{"compound": "LiMnOs3", "space_group": "C2/m, No. 12", "method": "r²SCAN", "magnetic moment [μB/formula unit]": 0.00}
{"compound": "NbCoGa2", "space_group": "P4/mmm, No. 123", "method": "HSE12s", "remark": "other calculations of this phase find no net moment", "total spin moment [μB/formula unit]": 1.83}